DFT results

r²SCAN predicts that ordered Mg<sub>0.5</sub>Zn<sub>0.5</sub>S (Pna2<sub>1</sub>, orthorhombic) (-0.5% (001) biaxial strain) has an elastic strain energy of 0.410 meV/atom and a direction-averaged in-plane stress σ<sub>ip</sub> (positive for tension) of -0.628 GPa.
r²SCAN predicts that Br1 Cl2 Rb1 (R-3m, rhombohedral) (-1% (0001) biaxial strain) has an elastic strain energy of 0.942 meV/atom and a direction-averaged in-plane stress σ<sub>ip</sub> (positive for tension) of -0.356 GPa.
EAM (force field) gives Ta1 W5 (P4/mmm, tetragonal) (+1% (001) biaxial strain) an elastic strain energy of 4.853 meV/atom and a direction-averaged in-plane stress σ<sub>ip</sub> (positive for tension) of 4.783 GPa.
r²SCAN gives NaCaLuH6 (P-6) (+1.6% biaxial strain in the (11-20) plane, other dimensions held) an elastic strain energy of 1.855 meV/atom and a direction-averaged in-plane stress σ<sub>ip</sub> (positive for tension) of 2.033 GPa.
SevenNet-l3i5 (machine-learned potential) gives Au1 V1 (P4/mmm, tetragonal) (under uniaxial strain of -1.5% in the [001] direction) an elastic strain energy of 0.670 meV/atom and a uniaxial stress (+ tensile, − compressive) of -0.859 GPa.
vdW-DF-cx predicts that delafossite ScCuO2 (R-3m) (-3.6% uniaxial strain along [0001]) has an elastic strain energy of 16.16 meV/atom and a uniaxial stress (+ tensile, − compressive) of -11.09 GPa.
PET-MAD-S 1.6 (machine-learned potential) predicts that Al2 As1 Ga1 P2 (I-4m2, tetragonal) (under uniaxial strain of +1.5% in the [110] direction) has an elastic strain energy of 1.211 meV/atom and a uniaxial stress (+ tensile, − compressive) of 1.240 GPa.
r2SCAN+rVV10 gives Mg2 O7 V2 (P-1, triclinic) (uniaxial [010] strain of +1%, laterally clamped) an elastic strain energy of 0.522 meV/atom and a uniaxial stress (+ tensile, − compressive) of 1.411 GPa.
MACE-MPA-0 (machine-learned potential) predicts that Ba1 F1 Sc1 Si1 (P4/nmm, tetragonal) (+1.5% (100) biaxial strain) has an elastic strain energy of 2.527 meV/atom and a direction-averaged in-plane stress σ<sub>ip</sub> (positive for tension) of 1.038 GPa.
r²SCAN gives tetragonal PbTiO<sub>3</sub> (shear strain of +3.6% between the [100] and [001] directions) an elastic strain energy of 3.078 meV/atom and a shear stress τ of 2.102 GPa.
r²SCAN gives Ga1 In4 P2 Sb3 (R3m, rhombohedral) (+1% (0001) biaxial strain) an elastic strain energy of 2.047 meV/atom and a direction-averaged in-plane stress σ<sub>ip</sub> (positive for tension) of 1.060 GPa.
GGA-PBEsol gives BeMgCd2Te4 (P-42m) (+1.6% biaxial strain in the (001) plane) an elastic strain energy of 2.319 meV/atom and a direction-averaged in-plane stress σ<sub>ip</sub> (positive for tension) of 0.751 GPa.